DFT results

rhombohedral Sc3AlO6 (space group R-3)
functional: r2SCAN0
volume per atom: 11 Å³/atom

tetragonal ZrHf2CuN (space group P4/mmm)
functional: HSE06
min. optical phonon freq. at Γ (imag. as negative): 93.93 cm^-1

orthorhombic LaRhHg (space group Cmcm)
functional: r2SCAN
crystallographic density Dx: 10.40 g/cm³
signed distance to the hull of all other phases (positive above): -22 meV per atom
E_coh: 3.97 eV/atom
electronic DOS g(EF): 0.50 per eV per atom

monoclinic Mo3Al4Ge2 (space group C2)
functional: r2SCAN
mean imaginary part of the interband dielectric function from 800 to 2500 nm: 23

orthorhombic MgBi2 (space group Cmcm)
functional: r2SCAN+rVV10
crystallographic density Dx: 8.76 g/cm³

hexagonal ZrCuSn (space group P6_3/mmc)
functional: r2SCAN
lightness (L*): 74
CIE 1976 a* coordinate: 0.00
CIELAB b* (+ yellow, − blue): 3
C*ab: 3

orthorhombic Pr4O4S3 (space group Amm2)
functional: r2SCAN
DOS effective mass md* of the conduction band: 0.83 m_e
conduction band effective density of states Nc at 300 K: 1.9e+19 per cm³
energy distance from the lowest conduction band to the next: 0.84 eV
hole effective mass: 1.3 m_e
m*_DOS,h: 1.8 m_e
VB effective density of states at 300 K: 5.9e+19 per cm³

YTiSbO6 (space group P-31c)
functional: r2SCAN
one-dimensional r.m.s. amplitude of vibration of yttrium atoms at 298 K: 0.072 angstrom
one-dimensional r.m.s. amplitude of vibration of titanium atoms at 298 K: 0.071 angstrom
one-dimensional r.m.s. amplitude of vibration of antimony atoms at 298 K: 0.060 angstrom
one-dimensional r.m.s. amplitude of vibration of oxygen atoms at 298 K: 0.078 angstrom